DFT results

At the r2SCAN+rVV10 level, Cd(OH)2 [P-3m1] shows a one-dimensional rms displacement of Cd atoms at 0 K of 0.041 Å, a one-dimensional rms displacement of O atoms at 0 K of 0.063 Å and a one-dimensional rms displacement of H atoms at 0 K of 0.156 Å.

According to r2SCAN, Cd1 Cs2 O6 Se2 [R-3m] has a one-dimensional rms displacement of Cs atoms at 0 K of 0.045 Å, a one-dimensional rms displacement of Cd atoms at 0 K of 0.040 Å, a one-dimensional rms displacement of Se atoms at 0 K of 0.042 Å and a one-dimensional rms displacement of O atoms at 0 K of 0.067 Å.

At the r2SCAN level, Al2 Cu1 F2 O7 Si2 [Pnma] shows a one-dimensional rms displacement of Cu atoms at 0 K of 0.040 Å, a one-dimensional rms displacement of Al atoms at 0 K of 0.042 Å, a one-dimensional rms displacement of Si atoms at 0 K of 0.038 Å, a one-dimensional rms displacement of O atoms at 0 K of 0.051 Å and a one-dimensional rms displacement of F atoms at 0 K of 0.056 Å.

At the r2SCAN level, Al2 O3 [Pbca] shows a one-dimensional rms displacement of Al atoms at 0 K of 0.041 Å and a one-dimensional rms displacement of O atoms at 0 K of 0.047 Å.

According to r2SCAN, Ga2 Se4 Zn1 [P-42m] has a one-dimensional rms displacement of Zn atoms at 0 K of 0.048 Å, a one-dimensional rms displacement of Ga atoms at 0 K of 0.044 Å and a one-dimensional rms displacement of Se atoms at 0 K of 0.043 Å.

According to r2SCAN, Ba3 Ca2 N6 Si2 [C2/c] has a one-dimensional rms displacement of Ba atoms at 0 K of 0.038 Å, a one-dimensional rms displacement of Ca atoms at 0 K of 0.048 Å, a one-dimensional rms displacement of Si atoms at 0 K of 0.042 Å and a one-dimensional rms displacement of N atoms at 0 K of 0.060 Å.

At the r2SCAN+rVV10 level, Ag1 Al1 La2 Te5 [Cmc2_1] shows a one-dimensional rms displacement of Ag atoms at 0 K of 0.060 Å, a one-dimensional rms displacement of La atoms at 0 K of 0.040 Å, a one-dimensional rms displacement of Al atoms at 0 K of 0.055 Å and a one-dimensional rms displacement of Te atoms at 0 K of 0.041 Å.

According to r2SCAN, CaFe2O4-type BaDy2O4 has a one-dimensional rms displacement of Ba atoms at 0 K of 0.035 Å, a one-dimensional rms displacement of Dy atoms at 0 K of 0.030 Å and a one-dimensional rms displacement of O atoms at 0 K of 0.057 Å.

At the r2SCAN level, SrGaSbO [P63mc] shows a one-dimensional rms displacement of Sr atoms at 0 K of 0.043 Å, a one-dimensional rms displacement of Ga atoms at 0 K of 0.043 Å, a one-dimensional rms displacement of Sb atoms at 0 K of 0.038 Å and a one-dimensional rms displacement of O atoms at 0 K of 0.061 Å.

According to r2SCAN, Ca5 Si3 [I4/mcm] has a one-dimensional rms displacement of Ca atoms at 0 K of 0.055 Å and a one-dimensional rms displacement of Si atoms at 0 K of 0.057 Å.

At the r2SCAN level, Br1 H1 O1 Sr1 [C2/m] shows a one-dimensional rms displacement of Sr atoms at 0 K of 0.047 Å, a one-dimensional rms displacement of O atoms at 0 K of 0.067 Å, a one-dimensional rms displacement of H atoms at 0 K of 0.159 Å and a one-dimensional rms displacement of Br atoms at 0 K of 0.053 Å.

At the r2SCAN+U level, Cr3 Cu1 O8 [C2/m] shows a one-dimensional rms displacement of Cu atoms at 0 K of 0.048 Å, a one-dimensional rms displacement of Cr atoms at 0 K of 0.038 Å and a one-dimensional rms displacement of O atoms at 0 K of 0.059 Å.

At the r2SCAN+rVV10 level, ordered Sr0.5Ca0.5P [P-62m] shows a one-dimensional rms displacement of Sr atoms at 0 K of 0.042 Å, a one-dimensional rms displacement of Ca atoms at 0 K of 0.051 Å and a one-dimensional rms displacement of P atoms at 0 K of 0.053 Å.

At the r2SCAN level, aragonite-type LaBO3 shows a one-dimensional rms displacement of La atoms at 0 K of 0.033 Å, a one-dimensional rms displacement of B atoms at 0 K of 0.052 Å and a one-dimensional rms displacement of O atoms at 0 K of 0.060 Å.

At the r2SCAN level, Cu1 Hf1 K1 S1 Se2 [Cmcm] shows a one-dimensional rms displacement of K atoms at 0 K of 0.065 Å, a one-dimensional rms displacement of Cu atoms at 0 K of 0.052 Å, a one-dimensional rms displacement of Hf atoms at 0 K of 0.035 Å, a one-dimensional rms displacement of Se atoms at 0 K of 0.042 Å and a one-dimensional rms displacement of S atoms at 0 K of 0.050 Å.

At the r2SCAN level, C8 Ta1 Ti7 [Fm-3m] shows a one-dimensional rms displacement of Ti atoms at 0 K of 0.036 Å, a one-dimensional rms displacement of Ta atoms at 0 K of 0.025 Å and a one-dimensional rms displacement of C atoms at 0 K of 0.050 Å.

According to r2SCAN, theta-CuAl2 [I4/mcm] has a one-dimensional rms displacement of Cu atoms at 0 K of 0.042 Å and a one-dimensional rms displacement of Al atoms at 0 K of 0.056 Å.

According to r2SCAN, hcp Ni [P63/mmc] has a one-dimensional rms displacement of Ni atoms at 0 K of 0.040 Å.

At the r2SCAN level, rock-salt NaCl [Fm-3m] shows a one-dimensional rms displacement of Na atoms at 0 K of 0.072 Å and a one-dimensional rms displacement of Cl atoms at 0 K of 0.062 Å.

At the r2SCAN level, Cr1 Cu1 Ge1 S4 [Imma] shows a one-dimensional rms displacement of Cu atoms at 0 K of 0.048 Å, a one-dimensional rms displacement of Cr atoms at 0 K of 0.040 Å, a one-dimensional rms displacement of Ge atoms at 0 K of 0.041 Å and a one-dimensional rms displacement of S atoms at 0 K of 0.047 Å.

At the r2SCAN level, Cu1 Hf2 La1 N4 [Cmcm] shows a one-dimensional rms displacement of La atoms at 0 K of 0.032 Å, a one-dimensional rms displacement of Cu atoms at 0 K of 0.040 Å, a one-dimensional rms displacement of Hf atoms at 0 K of 0.029 Å and a one-dimensional rms displacement of N atoms at 0 K of 0.054 Å.

At the r2SCAN level, Sr2B2O5 [P21/c] shows a one-dimensional rms displacement of Sr atoms at 0 K of 0.041 Å, a one-dimensional rms displacement of B atoms at 0 K of 0.055 Å and a one-dimensional rms displacement of O atoms at 0 K of 0.062 Å.

At the r2SCAN level, Cu2 Ga1 Mn1 Se4 [I-42m] shows a one-dimensional rms displacement of Cu atoms at 0 K of 0.052 Å, a one-dimensional rms displacement of Mn atoms at 0 K of 0.050 Å, a one-dimensional rms displacement of Ga atoms at 0 K of 0.045 Å and a one-dimensional rms displacement of Se atoms at 0 K of 0.044 Å.

At the r2SCAN level, ReGaSi [P4/nmm] shows a one-dimensional rms displacement of Re atoms at 0 K of 0.025 Å, a one-dimensional rms displacement of Ga atoms at 0 K of 0.038 Å and a one-dimensional rms displacement of Si atoms at 0 K of 0.043 Å.